Q: What does DFT (r2SCAN) give for La2O2(SeO4) (space group C2/c)?
A: The elastic tensor component C46 is -3.0 GPa.

Task: estimate the r2SCAN with HSE06 band edges result for interstitial H in ScVO4 (space group Cmcm).
Answer: number of unpaired electrons per defect of charge +1 0.00 and number of unpaired electrons per defect of charge 0 1

Q: What does r2SCAN+U give for NiCr2ZrO6 (space group P-1)?
A: The mass per unit volume is 5.68 g/cc and the formation energy ΔEcp relative to the most competing phases is 60 meV atom⁻¹.

Q: What does r2SCAN+U give for NaCuPtO4 (space group C2/m)?
A: The Cu 3d PDOS at EF (states/eV/Cu atom) is 0.12, the Pt 5d PDOS at EF (states/eV/Pt atom) is 0.48 and the O 2p PDOS at EF (states/eV/O atom) is 0.24.